| Crystal | Symmetry | Method | Result |
|---|---|---|---|
| MgSb2O6 (magnesium antimonate) | #12 | r²SCAN | volume of the conventional unit cell (18 atoms) 222.0 Å³ |
| HfMo3 | #71 | r2SCAN+SOC | volume of the conventional unit cell (8 atoms) 134.0 Å³ |
| Cd2ZnS3 | Imm2 | r²SCAN | volume of the conventional unit cell (12 atoms) 279.7 Å³ |
| Ca2AuSb | Pnma | r2SCAN+rVV10 | volume of the conventional unit cell (16 atoms) 444.5 Å³ |
| RuNi3Si2 | #99 | MS2 | volume of the conventional unit cell 69.00 Å³; number of formula units Z 1 |
| C4Nb5Mo3 | #8 | BEEF-vdW | volume of the conventional unit cell 325.3 Å³; number of atoms in the cell 24; volume per atom 13.55 Å³ |
| IrAlSi6 | #148 | r²SCAN | volume of the conventional unit cell (hexagonal axes, Z = 3) 402.0 Å³ |
| BaY2ZrTe6 | #162 | r²SCAN | volume of the conventional unit cell (Z = 1) 412.0 Å³ |
| ZrTa3Al2C2 | #156 | GGA-PBEsol | volume of the conventional unit cell 117.7 Å³; number of formula units Z 1 |
| ThFe3Al2 | #191 | r²SCAN | volume of the conventional unit cell (6 atoms) 98.52 Å³; volume per atom 16.42 Å³ |
| Pb4CdSnS6 | #164 | r²SCAN | volume of the conventional unit cell (Z = 1) 301.9 Å³ |
| Zr2AlSi2 | #15 | r²SCAN | volume of the conventional unit cell 340.0 Å³; number of formula units Z 4; volume per atom 17.00 Å³ |
| ZrRu2Si3 | #139 | r²SCAN | volume of the conventional unit cell 387.0 Å³; number of atoms in the cell 24 |
| ScInTe3 | R3m | r²SCAN | volume of the conventional unit cell (hexagonal axes) 511.4 Å³; number of formula units Z 3; volume per atom 34.09 Å³ |
| Ag8Cd3MnSn4Te12SeS3 | #6 | r2SCAN+rVV10 | volume of the conventional unit cell 983.4 Å³; number of formula units Z 1 |
| Cu (copper) | - | PET-MAD-S 1.6 (machine-learned potential) | volume of the conventional unit cell (4 atoms) 45.85 Å³ |